First-principles data

BiN2F5 [Immm] | G0W0+BSE | binding energy of the lowest direct exciton: 3.678 eV | energy of the lowest bright exciton: 3.728 eV | refractive index at 589 nm with excitons: 1.459
SnZrO4 [C2/c] | DFT-HSE06 | calculated band gap: 5.0 eV
alpha-U2N3 | DFT-r2SCAN | absorption of a small sphere in water (400 to 700 nm): 4.8 μm²/μm³ | absorption of a small sphere in water (700 to 1350 nm): 6.5 μm²/μm³
Hf2TiPtN [P4/mmm] | DFT-r2SCAN | resistivity times mean free path along worst axis: 25.5 ×10⁻¹⁶ Ω m²
Zr4SiC3 [P63/mmc] | DFT-r2SCAN | phonon-limited resistivity at 300 K along the best direction in r2SCAN, with any correction for spin-orbit coupling: 28.11 μΩ cm
insizwaite (Bi2Pt) | HSE06 + SOC | undoped Seebeck coefficient with scattering by density of states (300 K): -9 μV/K | undoped Seebeck coefficient with scattering by density of states (600 K): -19 μV/K | undoped Seebeck coefficient with scattering by density of states (900 K): -23 μV/K
Ni3Sc [R-3m] | DFT-r2SCAN | mean Bader charge (Sc): 1.57 e | mean Bader charge (Ni): -0.52 e
ScNaS2 [R-3m], uniaxial [11-20] strain of +3%, laterally clamped | DFT-PBEsol | energy relative to the unstrained cell: 5.959 meV/atom | uniaxial stress, positive in tension: 3.365 GPa
InSr3N3 [P63/m] | DFT-r2SCAN | mean Bader charge (Sr): 1.44 e | mean Bader charge (In): 0.93 e | mean Bader charge (N): -1.75 e
Pd3NiLa2Sb4 [P-4m2] | DFT-r2SCAN | unscreened plasma energy of free electrons: 3.69 eV | least unscreened plasma energy over polarisations: 2.91 eV | lowest plasmon: 14.23 eV | sunlight absorbed by an opaque piece: 45 % | daylight through a 10 nm film: 30 % | width of hyperbolic range: 0.00 eV
(001)-oriented CaSr2SbN surface [P4/mmm], terminated by half a plane of Sr2N over CaSb | r²SCAN+rVV10 | outer atoms move out from slab middle (N): -0.21 Å
AuGeSiP3 [Cm] | DFT-r2SCAN (remark: may be too low, without LO-TO splitting) | highest phonon frequency: 495 cm-1
Ag5MgSr6 [Immm] | DFT-r2SCAN | field gradient Vzz (Mg): 0.19 ×10²¹ V/m² | field gradient's asymmetry (Mg): 0.40 | quadrupole coupling size (Mg): 0.914 MHz | highest NQR line (Mg): 0.266 MHz
zinc-blende GaAs [F-43m], Sn on Ga's site next to interstitial H | DFT-r2SCAN | metastable transition level above valence band (+2/+1): 0.54 eV | metastable transition level above valence band (+1/0): -0.08 eV
Sn4Co3 [R-3m] | DFT-r2SCAN | largest spin moment within a sphere: 1.40 μB
Mo3S2SeTe3 [Cm], under an applied pressure of 2 GPa | PET-OMAD-S+D3(BJ) (machine-learned potential) | lowest optical phonon at the zone centre (negative if imaginary): 87.82 cm⁻¹